1. rhombohedral GaBPAs in R3m, +1.2% (0001) biaxial strain: HSE06 hybrid DFT calculated band gap 1.50 eV
2. rhombohedral HfMgBi<sub>2</sub>O<sub>6</sub> in R3: r2SCAN meta-GGA calculated direct band gap 3.68 eV, bandgap calculated with spin–orbit coupling (SOC) 3.07 eV
3. M-europium tantalate, at 600 kelvin: r2SCAN meta-GGA 100 × F<sub>cubic</sub>/F<sub>harmonic</sub> at classical thermal displacements 21, percentage share of four-phonon interactions in the scattering of heat-conducting phonons 10, tunnelling contribution as a percentage of thermal conductivity 17
4. film of orthorhombic Na<sub>2</sub>PtO<sub>2</sub>(010) on cubic ScPtSb(110), fit 2: r²SCAN+rVV10 ideal work of separation 1.38 J/m2, closest atomic contact across the interface 2.11 Å, potential step due to the interface dipole -1.53 eV
5. cubic MnCu<sub>3</sub>NaSe<sub>4</sub> in P-43m: HSE06 hybrid DFT calculated E<sub>g</sub> (one spin channel) 3.01 eV
6. orthorhombic AlPd<sub>3</sub> in Cmmm: HSE03 density of electronic states g(E) within roughly 0.2 eV on either side of the Fermi level 0.335 states/eV per atom
7. Cu2Al3 in P-3m1, at 600 K: r2SCAN meta-GGA median phonon mean free path for heat conduction 11 nm, median heat-carrier speed 3.5 km/s, median lifetime of the phonons responsible for heat conduction 3.0 ps
8. rhombohedral Ta<sub>4</sub>Li<sub>2</sub>O<sub>11</sub> in R-3c: r2SCAN meta-GGA ab-plane effective electron mass 1.7 m_e, m<sub>e</sub>* along c 1.1 m_e